formula, space group, method, "electrons per atom (filled shells, La 5d)", "band centre from the Fermi level (filled shells, La 5d) [eV]", "electrons per atom (filled shells, La 4f)", "band centre from the Fermi level (filled shells, La 4f) [eV]", "electrons per atom (filled shells, Cu 3d)", "band centre from the Fermi level (filled shells, Cu 3d) [eV]"
hexagonal AlCu2La, "P6_3/mmc, no. 194", r2SCAN, 2.2, -2.05, 0.1, -1.83, 9.7, -3.46